DFT results

Calculations on a film of cubic zinc sulfide (110) on tetragonal AgLaOS (001) with r²SCAN+rVV10 yield a shortest nearest-neighbour distance across the interface of 2.37 Å and an interface dipole barrier of 0.879 eV.
With r²SCAN+rVV10, we obtain for P21212 Pd7Se4(010) on R-3m Bi2Se3(0001) a shortest nearest-neighbour distance across the interface of 2.40 Å and an interface dipole barrier of 0.01 eV.